Computed values

crystal, space group, functional, remark, result
a-Si₃₃C₁₁N₂₈H₂₈ (density 2.725 g/cm³), -, r2SCAN+rVV10, a learned potential made the glass, isochoric specific heat capacity from harmonic phonons at 500 K 1.14 J/(g K); isochoric specific heat capacity from harmonic phonons at 600 K 1.25 J/(g K)
CsEuBrCl2, P4/mbm, r2SCAN+rVV10, -, energy above the ground-state hull 24 meV per atom; cohesive energy (E_coh) 3.96 eV/atom; mass per unit volume 4.11 g/cm3
tetragonal ordered Ta₀.₅Nb₀.₅Sn₂, "I4/mcm, no. 140", r2SCAN, -, worst-axis ρ0λ 23.1 ×10⁻¹⁶ Ω m²; charge-current spin polarization Pj 17 %
TaNbVW, F-43m, r2SCAN, -, Re εr at 633 nm wavelength 2.3; imaginary part of the dielectric function at 633 nm 21
monoclinic Hf₂RhGa₃, "Cm, no. 8", r2SCAN, -, imaginary part of the interband dielectric function at 3 eV 16; imaginary part of the interband dielectric function at 5 eV 12
tetragonal FeNiPd, "I4mm, no. 107", r2SCAN+SOC, -, spin magnetization μ₀M 1.25 T
orthorhombic YCuGa₂, "Cmcm, no. 63", r2SCAN, -, Vzz at the Y nucleus -0.56 ×10²¹ V/m²; electric field gradient asymmetry η at the yttrium nucleus 0.10; Vzz at the Cu nucleus 1.22 ×10²¹ V/m²; electric field gradient asymmetry η at the copper nucleus 0.66; magnitude of e²qQ/h at the Cu site 6.51 MHz; highest Cu NQR frequency 3.49 MHz
vacancy-ordered double perovskite Cs₂TeCl₆, "Fm-3m, no. 225", mBJ, -, hole conductivity effective mass (directional harmonic mean) 3.175 m_0
monoclinic BaSrCaWO₆, "Cm, no. 8", r2SCAN+rVV10, -, E_f -3.11 eV/atom
Te4As3PI4, P3m1, rVV10, -, mean atomic volume 32.4 Å³ per atom
orthorhombic Sc₃AlO, "Pmmm, no. 47", MACE-MPA-0 (machine-learned potential), -, lowest zone-center optical phonon frequency (negative if imaginary) 141.3 cm^-1
tetragonal Ta₁₉VMo₁₂, "I4mm, no. 107", PBEsol, -, electronic density of states near the Fermi level (within about 0.4 eV) 0.882 states/eV per atom
orthorhombic LaCuMg₂S₄, "Cmcm, no. 63", r2SCAN, -, E_f -1.64 eV/atom
Rb3CaHg2Br9, P-3m1, r2SCAN+rVV10, -, mean atomic volume 34.3 Å³ per atom
triclinic C₂₈H₂₀Fe₂N₄O₂₀Sr, "P-1, no. 2", r2SCAN+rVV10 shifted to the HSE06 gap, -, threshold energy for direct absorption of 1 per micrometer 3.62 eV; calculated absorption onset relative to the band gap 0.12 eV; threshold energy for direct absorption of 10 per micrometer 4.84 eV; direct absorption coefficient at 589 nm 0.00 per μm; maximum theoretical PV efficiency for a 0.5-micrometer-thick absorber (direct absorption only) 0.5 %
monoclinic C₁₄H₉CuNO₅, "P2₁, no. 4", r2SCAN+rVV10, -, Vzz at the N nucleus -4.62 ×10²¹ V/m²; electric field gradient asymmetry η at the nitrogen nucleus 0.12; magnitude of e²qQ/h at the N site 2.28 MHz; highest N NQR frequency 1.78 MHz; Vzz at the Cu nucleus -9.04 ×10²¹ V/m²; electric field gradient asymmetry η at the copper nucleus 0.09